DFT results

Ca2GeIr4Si3 in No. 115
functional: r2SCAN
field gradient Vzz (Ca): 1.36 ×10²¹ V/m²
field gradient's asymmetry (Ca): 0.17
quadrupole coupling size (Ca): 1.34 MHz
highest NQR line (Ca): 0.287 MHz
field gradient Vzz (Ge): -5.37 ×10²¹ V/m²
field gradient's asymmetry (Ge): 0.00